Computed values

## triclinic C11H12N4O8Zn2 (space group P-1)
r²SCAN+rVV10 results
E above hull: 159 meV per atom
E_coh: 4.86 eV/atom
crystal density: 2.22 g/cm³

## orthorhombic La4SiO8 (space group Pnma)
r²SCAN results
E above hull: 0.0 meV per atom
E_coh: 6.95 eV/atom
crystal density: 5.89 g/cm³

## triclinic CoTa2F12 (space group P-1)
r²SCAN+U+rVV10 results
E above hull: 0.0 meV per atom
crystal density: 5.47 g/cm³
E_form (SOC): -3.265 eV/atom

## tetragonal Li2NpCl6 (space group P4_2/mnm)
r²SCAN+U results
E above hull: 0.0 meV per atom
crystal density: 3.52 g/cm³

## orthorhombic Pb2As3O6Cl (space group Pnma)
r²SCAN+rVV10 results
E above hull: 0.0 meV per atom
E_coh: 4.22 eV/atom
crystal density: 6.08 g/cm³
E_form (SOC): -1.346 eV/atom

## monoclinic Cs2Ac2PuO6 (space group C2/m)
r²SCAN+U results
E above hull: 48 meV per atom
crystal density: 6.82 g/cm³

## Cu3RhF8 (space group P1)
r²SCAN+U results
E above hull: 131 meV per atom
crystal density: 4.64 g/cm³

## triclinic BaBeNpN3 (space group P-1)
r²SCAN results
E above hull: 28 meV per atom
E_coh: 5.36 eV/atom
crystal density: 7.40 g/cm³
E_form (SOC): -1.284 eV/atom

## cubic Na10EuSn12 (space group I-43m)
r²SCAN results
E above hull: 0.0 meV per atom
E_coh: 2.60 eV/atom
crystal density: 4.23 g/cm³
E_form (SOC): -0.341 eV/atom

## triclinic HgB4O6F2 (space group P-1)
r²SCAN results
E above hull: 0.0 meV per atom
E_coh: 5.74 eV/atom
crystal density: 4.21 g/cm³
E_form (SOC): -2.351 eV/atom

## Cs3TlTe4 (space group Immm)
r²SCAN+rVV10 results
E above hull: 91 meV per atom
E_coh: 2.65 eV/atom
crystal density: 4.62 g/cm³
E_form (SOC): -0.804 eV/atom

## monoclinic NaCuCoO4 (space group P2/m)
r²SCAN+U results
remark: One compound that might be among its lowest competing phases, Cu5Co19O32 (structure by analogy, space group R3m, with 56 atoms in its primitive cell), went uncalculated, so the energy above the hull may be too low
E above hull: 70 meV per atom

## cubic K6RaBr8 (space group Fm-3m)
r²SCAN+rVV10 results
E above hull: 52 meV per atom
E_coh: 3.30 eV/atom
crystal density: 3.19 g/cm³
E_form (SOC): -2.031 eV/atom

## triclinic AgTcCl5 (space group P-1)
r²SCAN+rVV10 results
E above hull: 53 meV per atom
E_coh: 3.24 eV/atom
crystal density: 3.54 g/cm³

## trigonal NaInZrBr6 (space group P-31c)
r²SCAN+rVV10 results
E above hull: 33 meV per atom
E_coh: 3.51 eV/atom
crystal density: 3.93 g/cm³

## orthorhombic Ca3BrCl5 (space group Cmmm)
r²SCAN+rVV10 results
E above hull: 16 meV per atom
E_coh: 4.34 eV/atom
crystal density: 2.42 g/cm³

## alpha-Dy2S3
r²SCAN results
remark: 4f levels left out
E above hull: 7 meV per atom
crystal density: 6.52 g/cm³
expt.: density = 6.5 g/cm³ (type A)

## monoclinic Hg3SbI3 (space group Pm)
r²SCAN+rVV10 results
E above hull: 39 meV per atom
E_coh: 1.57 eV/atom
crystal density: 7.00 g/cm³
E_form (SOC): -0.225 eV/atom

## Rb4PtO2 (space group R-3m)
r²SCAN+rVV10 results
E above hull: 47 meV per atom
E_coh: 3.10 eV/atom
crystal density: 5.64 g/cm³
E_form (SOC): -0.916 eV/atom

## orthorhombic Sr2BN2F (space group Pnma)
r²SCAN results
E above hull: 0.0 meV per atom
E_coh: 5.42 eV/atom
crystal density: 3.94 g/cm³
expt.: Sr2BN2F (orthorhombic): density = 3.933 g/cm³ (X-ray density)

## monoclinic Y4MgSe7 (space group Cm)
r²SCAN+rVV10 results
E above hull: 15 meV per atom
E_coh: 5.23 eV/atom
crystal density: 5.18 g/cm³

## orthorhombic Rb5GeP3 (space group Pnma)
r²SCAN+rVV10 results
E above hull: 0.0 meV per atom
E_coh: 2.58 eV/atom
crystal density: 3.39 g/cm³

## Sr5(AsO4)3Cl (space group P63/m)
r²SCAN results
E above hull: 0.0 meV per atom
E_coh: 5.09 eV/atom
crystal density: 4.49 g/cm³

## monoclinic BaSO4 (space group P2_1/c)
r²SCAN results
E above hull: 22 meV per atom
E_coh: 5.16 eV/atom
crystal density: 4.23 g/cm³
expt.: BaSO4 (Pnma): cohesive energy = 2929 kJ/mol (298 K, standard enthalpy of atomisation); BaSO4 (rhombic, Pnma): density = 4.5 g/cm³